Computed values

Ba2PtBiN (P4/mmm) / r2SCAN+rVV10 / unscreened Drude plasma energy 4.31 eV / smallest eigenvalue of the unscreened plasma frequency tensor 0.93 eV / lowest plasmon frequency 9.88 eV / opaque-surface solar absorptance α_sol 54 % / width of the energy range where the principal components of Re ε differ in sign 2.00 eV
Sr3Y2BiCu3FeO12 (Amm2) / r2SCAN+SOC / μ₀M_spin 0.16 T
Ruddlesden-Popper Sr3Fe2O6, start: r²SCAN / spin-polarised G0W0@r2SCAN (with r2SCAN+U's spin-orbit coupling added) / spin–orbit-corrected G₀W₀(r²SCAN) bandgap 2.76 eV / CBM spin splitting (G0W0+SOC, r²SCAN starting point) 0.00 eV / E(lowest empty d) − E_CBM (G₀W₀/r²SCAN + SOC) 0.00 eV
titanium sesquisulfide (Ti2S3) (R-3) / r2SCAN (remark: metallic, and in good metals electrons carry most of the heat) / ratio of bulk to shear moduli (K/G) 1.36 / compressional wave velocity 6.83 km/s / shear wave velocity 4.16 km/s / average sound velocity 4.60 km/s / characteristic Debye temperature Θ 525 K / minimum lattice thermal conductivity 1.2 W/m-K
FeSbTe (P2/m) / r2SCAN / volume per atom 22 Å³/atom
Au8InSn2 (C2/m), (001)-plane biaxial strain: -1.5% / HSE06 / computed bandgap 0.0 eV
La2ScCu (P4mm) / PBEsol / lowest ω_opt(Γ) (< 0 if imaginary) 60.91 cm-1
ScNiRhSn (F-43m) / r2SCAN / absorption cross section per unit volume of a small sphere in water from 400 to 700 nm 15 μm²/μm³ / absorption cross section per unit volume of a small sphere in water from 700 to 1350 nm 8.1 μm²/μm³
V4WPt5 (P4/mmm) / r2SCAN / largest sphere-integrated spin magnetic moment 1.43 μ_B
FeV2O6 (P1) / r2SCAN+U / E(VB) − E(VB−1) in the spin channel of the valence-band maximum 1.27 eV
M'-type yttrium orthotantalate, Ta self-interstitial (Ta_i) / DD-RSH-CAM / trap level Et − Ev (2+/+) 4.48 eV / trap depth Ec − Et (2+/+) 2.45 eV / trap level Et − Ev (+/0) 5.23 eV / trap depth Ec − Et (+/0) 1.70 eV / trap level Et − Ev (0/−) 5.51 eV / trap depth Ec − Et (0/−) 1.42 eV
Sr2Pd4Ga3Sb (P-4m2) / r2SCAN / plasma frequency 4.28 eV / rms band velocity at the Fermi level 6.20 ×10⁵ m/s / ρλ 17.6 ×10⁻¹⁶ Ω m² / ωp,min 2.68 eV / maximum plasma frequency 4.89 eV / product of resistivity and electron mean free path along the most favourable axis 13.5 ×10⁻¹⁶ Ω m²
KCaPu2Br8 (P2/m) / r2SCAN+U / centre of gravity of the occupied Br 4p states with respect to the Fermi energy -4.34 eV
Tl2SeBr2Cl4 (I4/mmm) / r2SCAN+rVV10 / electron band mass 0.48 m0
nickel dinitrate (Ni(NO3)2) (P-1), (01-1) face / r2SCAN+U+rVV10 / valence band maximum below the vacuum level 7.4 eV
TiV2Mo (Immm) / r2SCAN / elastic shear modulus 62.7 GPa / tensile modulus 167 GPa / ν 0.33 / theoretical density 6.90 g/cm^3 / B 164 GPa / universal elastic anisotropy (AU) 0.45
DyFe3(BO3)4 (P3121) / r2SCAN+U / DOS effective mass md* of the conduction band 23 m0 / effective density of states at the conduction band edge at room temperature 2.8e+21 per cm³ / energy separation to the next conduction band of the same spin 0.00 eV / valence-band hole effective mass 4.5 m0 / hole density-of-states effective mass 4.4 m0 / VB effective density of states at room temperature 2.3e+20 per cm³
Cu2RhSe4 (P2/m) / PET-OMat-S (machine-learned potential) / volume per atom 20 Å³/atom
Ca2CrF8 (P-1) / r2SCAN+U / elastic stiffness constant C45 2.3 GPa / elastic stiffness constant C46 6.1 GPa / elastic stiffness constant C56 17.8 GPa
In2AsP (I-42d) / HSE06+SOC / undoped electrical conductivity over relaxation time at 600 K 0.00065 ×10¹⁸ per Ω m s / undoped electrical conductivity over relaxation time at 900 K 0.021 ×10¹⁸ per Ω m s
Sc10Ge3Si3 (P-62m) / r2SCAN / elastic stiffness constant C11 216 GPa / elastic stiffness constant C12 51.6 GPa / elastic stiffness constant C13 36.7 GPa / elastic stiffness constant C33 157 GPa / elastic stiffness constant C44 70.3 GPa
ZnSnO3 (R3c), on the lattice of CdSnO3 / r2SCAN / avg. NN distance rNN 2.070 Å / average nearest-neighbor distance at the 3-coordinate Zn site 2.058 Å
Ca2Ir5B4 (Fmmm), (010) face, top layer half a plane of Ca2Ir, then 2 B / r2SCAN / change in distance of the outermost Ca atoms from the slab midplane on relaxation -0.11 Å / change in distance of the outermost Ir atoms from the slab midplane on relaxation -0.05 Å
In2ThBr6 (C2/c) / r2SCAN+rVV10 / theoretical density 5.47 g/cm^3 / formation energy ΔEcp relative to the most competing phases -3 meV/atom / cohesive energy per atom 3.69 eV/atom